DFT results

Crystal & Symmetry & Theory & Result \\
\hline
LiTlUS$_{3}$ & Cmcm & DFT-r2SCAN & mean Bader basin volume (Li) 3.4 Å³; mean Bader basin volume (Tl) 31.5 Å³; mean Bader basin volume (U) 19.9 Å³; mean Bader basin volume (S) 31.4 Å³ \\
chlorothionite (K$_{2}$Cu(SO$_{4}$)Cl$_{2}$) & - & r2SCAN+U & mean Bader basin volume (K) 20.0 Å³; mean Bader basin volume (Cu) 11.2 Å³; mean Bader basin volume (S) 3.6 Å³; mean Bader basin volume (Cl) 31.9 Å³; mean Bader basin volume (O) 17.0 Å³ \\
C21H30CuF6Sb & R3 & r2SCAN+rVV10 & mean Bader basin volume (Cu) 12.4 Å³; mean Bader basin volume (C) 8.5 Å³; mean Bader basin volume (Sb) 8.2 Å³; mean Bader basin volume (H) 6.4 Å³; mean Bader basin volume (F) 16.4 Å³ \\
La$_{2}$RhZn$_{2}$ & C2/m & DFT-r2SCAN & mean Bader basin volume (La) 25.0 Å³; mean Bader basin volume (Rh) 25.1 Å³; mean Bader basin volume (Zn) 23.4 Å³ \\
CePd2Si & Pnma & DFT-r2SCAN & mean Bader basin volume (Ce) 19.8 Å³; mean Bader basin volume (Pd) 19.7 Å³; mean Bader basin volume (Si) 15.5 Å³ \\
NdRh3C & Pm-3m & DFT-r2SCAN & mean Bader basin volume (Nd) 16.4 Å³; mean Bader basin volume (Rh) 16.6 Å³; mean Bader basin volume (C) 8.1 Å³ \\
Y6Co2Sb & Immm & DFT-r2SCAN & mean Bader basin volume (Y) 21.7 Å³; mean Bader basin volume (Co) 28.5 Å³; mean Bader basin volume (Sb) 44.1 Å³ \\
Tl$_{2}$NpGeS$_{4}$ & P2/m & r2SCAN+rVV10 & mean Bader basin volume (Tl) 29.3 Å³; mean Bader basin volume (Np) 19.2 Å³; mean Bader basin volume (Ge) 17.0 Å³; mean Bader basin volume (S) 26.6 Å³ \\
CeHgV2O8 & I-4m2 & DFT-r2SCAN & mean Bader basin volume (Ce) 15.1 Å³; mean Bader basin volume (Hg) 16.6 Å³; mean Bader basin volume (V) 7.5 Å³; mean Bader basin volume (O) 14.8 Å³ \\
MnSn3(PO4)4 & Pm & r2SCAN+U & mean Bader basin volume (Mn) 10.9 Å³; mean Bader basin volume (Sn) 13.1 Å³; mean Bader basin volume (P) 2.8 Å³; mean Bader basin volume (O) 15.7 Å³ \\
TlAmTe2 & R-3m & r2SCAN+rVV10 & mean Bader basin volume (Tl) 32.0 Å³; mean Bader basin volume (Am) 23.3 Å³; mean Bader basin volume (Te) 42.7 Å³ \\
KCaAcCl$_{6}$ & P$\bar{3}$1c & r2SCAN+rVV10 & mean Bader basin volume (K) 21.9 Å³; mean Bader basin volume (Ca) 13.1 Å³; mean Bader basin volume (Ac) 24.9 Å³; mean Bader basin volume (Cl) 37.8 Å³ \\
K$_{2}$Ta$_{3}$WO$_{12}$ & R$\bar{3}$m & DFT-r2SCAN & mean Bader basin volume (K) 24.7 Å³; mean Bader basin volume (Ta) 8.9 Å³; mean Bader basin volume (W) 8.5 Å³; mean Bader basin volume (O) 16.0 Å³ \\
LiLu2OsO6 & P21/c & DFT-r2SCAN & mean Bader basin volume (Li) 2.9 Å³; mean Bader basin volume (Lu) 11.6 Å³; mean Bader basin volume (Os) 10.4 Å³; mean Bader basin volume (O) 12.3 Å³ \\
K2MgCdSb2 & P-4m2 & r2SCAN+rVV10 & mean Bader basin volume (K) 23.8 Å³; mean Bader basin volume (Mg) 7.8 Å³; mean Bader basin volume (Cd) 24.6 Å³; mean Bader basin volume (Sb) 53.9 Å³ \\
CaAcRhZn & Amm2 & DFT-r2SCAN & mean Bader basin volume (Ca) 15.8 Å³; mean Bader basin volume (Ac) 29.3 Å³; mean Bader basin volume (Rh) 31.2 Å³; mean Bader basin volume (Zn) 28.0 Å³ \\
Ca$_{4}$CdO$_{5}$ & C2/m & DFT-r2SCAN & mean Bader basin volume (Ca) 11.4 Å³; mean Bader basin volume (Cd) 15.1 Å³; mean Bader basin volume (O) 15.0 Å³ \\
NaMgSbSe$_{3}$ & P2$_{1}$/m & r2SCAN+rVV10 & mean Bader basin volume (Na) 9.3 Å³; mean Bader basin volume (Mg) 6.4 Å³; mean Bader basin volume (Sb) 21.8 Å³; mean Bader basin volume (Se) 34.7 Å³ \\
LaGaOS$_{2}$ & Pbcm & DFT-r2SCAN & mean Bader basin volume (La) 19.7 Å³; mean Bader basin volume (Ga) 10.0 Å³; mean Bader basin volume (O) 12.7 Å³; mean Bader basin volume (S) 25.2 Å³ \\
LaSc$_{3}$Ni$_{8}$ & P3m1 & DFT-r2SCAN & mean Bader basin volume (La) 19.3 Å³; mean Bader basin volume (Sc) 10.9 Å³; mean Bader basin volume (Ni) 14.8 Å³ \\
Ba6PN2I3 & C2/m & r2SCAN+rVV10 & mean Bader basin volume (Ba) 28.7 Å³; mean Bader basin volume (P) 41.1 Å³; mean Bader basin volume (N) 22.9 Å³; mean Bader basin volume (I) 49.2 Å³ \\
Rb$_{2}$Ac$_{2}$NpS$_{6}$ & C2/m & r2SCAN+rVV10 & mean Bader basin volume (Rb) 29.6 Å³; mean Bader basin volume (Ac) 25.4 Å³; mean Bader basin volume (Np) 19.5 Å³; mean Bader basin volume (S) 36.4 Å³ \\
Ti2Nb2Co & I4/mmm & DFT-r2SCAN & mean Bader basin volume (Ti) 11.4 Å³; mean Bader basin volume (Nb) 19.1 Å³; mean Bader basin volume (Co) 18.6 Å³ \\
Rb$_{3}$NaAg$_{2}$H$_{6}$ & P$\bar{3}$m1 & DFT-r2SCAN & mean Bader basin volume (Rb) 30.9 Å³; mean Bader basin volume (Na) 10.8 Å³; mean Bader basin volume (Ag) 33.6 Å³; mean Bader basin volume (H) 14.0 Å³ \\